Computed values

| compound | symmetry | method | result |
|---|---|---|---|
| ZrPdGe | P-6m2 | DFT-PBEsol | volume of the conventional unit cell (3 atoms) 50.47 Å³ |
| aluminum arsenide | - | GFN1-xTB (tight binding) | conventional cell volume (8 atoms) 173.7 Å³; volume per atom 21.71 Å³ |
| scandium tin sulfide Sc$_4$SnS$_2$ | Cmcm | r²SCAN+rVV10 | conventional cell volume (Z = 4) 569.2 Å³ |
| lithium barium ruthenium oxide LiBa$_2$RuO$_6$ | Fm$\bar{3}$m | DFT-r2SCAN | unit cell volume 522.5 Å³; number of atoms in the cell 40 |